Calculated properties

When Al9Fe2K (P6/mmm) is calculated with DFT (PBE), the magnetic moment is 0.00 μB per formula unit.
We ran r2SCAN+U on SnMn3O6 (Pc) and found that its magnetic moment is 0.00 μB per formula unit.